Calculations on Ta2Nb3Te10 (P-3m1) with r2SCAN+D4 yield a maximum local magnetic moment of 0.41 Bohr magnetons, a saturation magnetic polarisation J_s of 0.02 T, a Fermi-level spin polarization magnitude of 17 % and an energy change from FM to the most stable non-FM ordering of 1.9 meV per magnetic atom. With r2SCAN+U+rVV10, we obtain for TiMnLiI6 (#149) (remark: the magnetic order is undecided) a maximum local magnetic moment of 4.62 Bohr magnetons, a saturation magnetic polarisation J_s of 0.23 T and an energy change from FM to the most stable non-FM ordering of 0.0 meV per magnetic atom. With r²SCAN, we obtain for Al8Fe4Mn (#139) (remark: the magnetic order is undecided) a maximum local magnetic moment of 2.89 Bohr magnetons, a saturation magnetic polarisation J_s of 0.18 T, a Fermi-level spin polarization magnitude of 5 % and an energy change from FM to the most stable non-FM ordering of 0.0 meV per magnetic atom. With r²SCAN, we obtain for YbSr2SbO6 (#14) a maximum local magnetic moment of 0.94 Bohr magnetons and a saturation magnetic polarisation J_s of 0.08 T. With r2SCAN+U, we obtain for Mn2VO6 (P1) (remark: the magnetic order is undecided) a maximum local magnetic moment of 3.36 Bohr magnetons and a saturation magnetic polarisation J_s of 0.00 T. With r2SCAN+U, we obtain for tetragonal spinel magnesium manganite a maximum local magnetic moment of 3.33 Bohr magnetons, a saturation magnetic polarisation J_s of 0.00 T and an energy change from FM to the most stable non-FM ordering of -46.3 meV per magnetic atom. Measurements on MgMn2O4 (phase not stated) find a saturation moment per atom of 0.029 μB (4.2 K, approximate). With r²SCAN, we obtain for Cr3FeS6 (#2) a maximum local magnetic moment of 3.46 Bohr magnetons, a saturation magnetic polarisation J_s of 0.26 T and an energy change from FM to the most stable non-FM ordering of -109 meV per magnetic atom. Calculations on MnO(OH) (manganese oxyhydroxide) (#33) with r2SCAN+U+rVV10 (remark: the magnetic order is undecided) yield a maximum local magnetic moment of 3.41 Bohr magnetons, a saturation magnetic polarisation J_s of 1.26 T and an energy change from FM to the most stable non-FM ordering of 1 meV per magnetic atom.